Calculated properties

rhombohedral Li2FePuO6 (R3, #146) | r2SCAN+U shifted to the HSE06 gap | computed onset above band gap: 0.21 eV | onset of direct absorption at 10 per μm: 2.68 eV | direct absorption at 589 nm: 0.00 per μm | efficiency of an ideal solar cell 0.5 μm thick by direct absorption: 12.0 %
V2RhIr3 (Cmmm) | DFT (r2SCAN) | mean interband ε2 from 800 to 2500 nm: 61